DFT (r2SCAN) run on wurtzite GaP in P63mc, hexagonal, at 300 K finished: κ_ph = 110 W/mK, lattice thermal conductivity without isotope scattering = 120 W/mK, κ_lat (grain size 100 nm) = 21 W/mK, phonon thermal diffusivity = 61 mm²/s, constant-volume heat capacity = 1.78 MJ/(m³ K), heat-capacity-weighted anharmonic linewidth (% of frequency) = 0.58; vs experimental value: GaP (cubic, F-43m): thermal conductivity = 0.77 W/(cm K), or 77 W/(m K) (300 K)
DFT (r2SCAN) run on EuCrTeO6 in P-31c, trigonal, at 300 K finished: κ_L,a = 9.2 W/mK, phonon thermal conductivity along b = 9.2 W/mK, lattice thermal conductivity κ_l in the c direction = 7.4 W/mK